Computed values

r2SCAN+rVV10 gives BiSbSeTe$_{2}$ (R3m) (remark: doubtful: it includes the strain energy of another functional's geometry) a ΔE$_{f}$ of -0.24 eV per atom.
LDA predicts that TaNb$_{2}$C$_{3}$ (P-3m1) (remark: doubtful: it includes the strain energy of another functional's geometry) has a ΔE$_{f}$ of -0.68 eV per atom.